First-principles data

Task: estimate the PET-OMAD-S (machine-learned potential) result for barium rhodium germanide (BaRh<sub>3</sub>Ge<sub>2</sub>) (space group P6/mmm).
Answer: unit cell volume (Z = 1) 107.3 Å³

Q: What does r²SCAN give for tetragonal EuTiO<sub>3</sub>?
A: The unit cell volume (Z = 4) is 235.8 Å³.

Task: estimate the GGA-PBE result for inverse perovskite Tm<sub>3</sub>InN.
Answer: unit cell volume 105.8 Å³ and number of formula units Z 1

Task: estimate the AM05 result for Rb4MoS4 (space group P-43m).
Answer: unit cell volume (Z = 1) 304.0 Å³

Q: What does GGA-PBEsol give for Ag<sub>3</sub>Au<sub>3</sub>H<sub>4</sub>F<sub>2</sub> (space group Cm)?
A: The unit cell volume is 318.4 Å³ and the number of atoms in the cell is 24.

Task: estimate the GGA-PBEsol result for Mg<sub>3</sub>ZnS<sub>3</sub>Te (space group Pm).
Answer: unit cell volume 191.5 Å³ and number of formula units Z 1

Q: What does HSEsol give for PbZrO4 (space group P2/c)?
A: The unit cell volume is 152.3 Å³ and the number of formula units Z is 2.

Q: What does vdW-DF3-opt1 give for platinum nickel telluride (PtNiTe<sub>4</sub>) (space group P2/m)?
A: The unit cell volume is 141.3 Å³ and the number of formula units Z is 1.

Task: estimate the PBE+D3(BJ)+U result for cadmium tin oxide (CdSnO<sub>2</sub>) (space group P4mm).
Answer: unit cell volume (4 atoms) 67.87 Å³

Task: estimate the LDA result for Y3Zn2Ga (space group P-3m1).
Answer: unit cell volume (Z = 1) 126.7 Å³ and volume per atom 21.12 Å³

Task: estimate the r2SCAN+U result for Tl<sub>2</sub>NiGeO<sub>5</sub> (space group P-1).
Answer: unit cell volume 515.5 Å³, number of formula units Z 4 and volume per atom 14.32 Å³

Task: estimate the r²SCAN result for intermetallic FeCo<sub>8</sub> (space group I4/mmm).
Answer: unit cell volume (18 atoms) 197.3 Å³